Simulation summary

We ran DFT-r2SCAN on ZrCo (Cmcm) and found that its magnetic moment per atom is 0.0 μ_B/atom.
When Ga2Cr4CN (P-3m1) is calculated with DFT-r2SCAN, the magnetic moment per atom is 0.0 μ_B/atom.